{"formula": "Si3GeTe4I4", "sg": "P1", "case": "-2.25% biaxial strain in the (010) plane, other dimensions held", "xc": "vdW-DF-cx", "calculated bandgap energy [eV]": 0.62}
{"formula": "C3H8Cl5N2NaO2Os", "sg": "P-1", "case": "(001) surface, top layer H, then C, H, a half layer of C, a half layer of H, a half layer of C, N, N and H, from the bulk band edges", "xc": "r2SCAN+rVV10", "VBM depth below vacuum [eV]": 4.22}
{"formula": "RbAgMoCl6", "sg": "P312", "xc": "r2SCAN+U+rVV10", "ΔH_f [eV per atom]": -1.23}
{"formula": "CuNbO3", "sg": "C2/m", "case": "Nb-on-Cu antisite defect (Nb_Cu), on the 4g position, fractional coordinates 0, 0.15, 0", "xc": "HSE06", "remark": "further charges may be stable", "E(+4/+3) - E_VBM [eV]": 0.19, "E_CBM - E(+4/+3) [eV]": 2.02, "E(+3/+2) - E_VBM [eV]": 1.41, "E_CBM - E(+3/+2) [eV]": 0.79}
{"formula": "AsORuTb", "sg": "P4/nmm", "xc": "r2SCAN + spin-orbit coupling", "remark": "The undoped crystal's own electrons and holes change the coefficient by 10 μV/K or more up to 10²¹ per cm³ at 300 K, up to 10²¹ at 600 K and up to 10²¹ at 900 K, and the second set's often at heavier doping and lower temperature too. Those values hang on the overlap, and on giving electrons and holes the same relaxation time. r2SCAN can close a real gap. In the DFT code and without spin-orbit coupling, HSE06 gives these bands no gap", "ratio of a-axis electrical conductivity to relaxation time at 300 K without doping [×10¹⁸ per Ω m s]": 230, "ratio of a-axis electrical conductivity to relaxation time at 600 K without doping [×10¹⁸ per Ω m s]": 230, "ratio of a-axis electrical conductivity to relaxation time at 900 K without doping [×10¹⁸ per Ω m s]": 220, "σ_c/τ (undoped, 300 K) [×10¹⁸ per Ω m s]": 2.8, "σ_c/τ (undoped, 600 K) [×10¹⁸ per Ω m s]": 2.9, "σ_c/τ (undoped, 900 K) [×10¹⁸ per Ω m s]": 3.1}
{"formula": "CaY3Al8", "sg": "R3m", "case": "-3% biaxial strain in the (0001) plane, other dimensions held", "xc": "r2SCAN", "DOS near E_F (about ±0.4 eV) [states/eV per atom]": 0.490, "E_strain [meV per atom]": 23.72, "average in-plane stress (tensile positive) [GPa]": -6.692}
{"formula": "BaMnO(BO3)", "sg": "Pnma", "case": "(101) surface, ending in O (out of BaO3) over B, Ba, BaO2 (out of BaO3) and O", "xc": "r2SCAN+U", "occupied surface-state energy relative to the VBM [eV]": 0.31, "isotropic surface stress f (tensile positive) [N/m]": 0.9}
{"formula": "Br5Cl2Cs3Hg2", "sg": "I4/mmm", "xc": "r2SCAN+rVV10", "EFG tensor eigenvalue V_zz for Cl [×10²¹ V/m²]": 11.0, "quadrupole asymmetry parameter for chlorine": 0.00, "absolute value of eQV_zz/h at the chlorine nucleus [MHz]": 21.8, "highest nuclear quadrupole resonance frequency of chlorine [MHz]": 10.9}